InGaZnO4 (P2/m), W on In's site next to a vacancy of Ga, an ordered alloy by HSE06 (remark: W_In–v_Ga(0) can rearrange into a lower defect; W_In–v_Ga can rearrange into a lower defect; W_In(+3) may not be converged; v_Ga can rearrange into a lower defect) -> binding energy (positive if they attract) (W_In(+3) + v_Ga(-3) → W_In–v_Ga(0)) 3.10 eV
baddeleyite (zirconia), complex formed by N replacing O and Ga replacing Zr (N_O–Ga_Zr) by HSE06 (remark: Ga_Zr–N_O(+6) may not be converged; the host may rearrange around Ga_Zr(+2)) -> binding energy (positive if they attract) (Fermi level at the host's own trapped hole's level) 2.13 eV